[r2SCAN with spin–orbit coupling] monoclinic MnVSi4 (#12): spin magnetisation = 0.11 T
[r2SCAN with spin–orbit coupling] monoclinic Rh2Ni2Co3 (#12): spin magnetisation = 1.32 T
[r2SCAN with spin–orbit coupling] monoclinic CrTlBr4 (#15): spin magnetisation = 0.19 T
[r2SCAN with spin–orbit coupling] Ni2Rh5Pt (I4/mmm): spin magnetisation = 0.58 T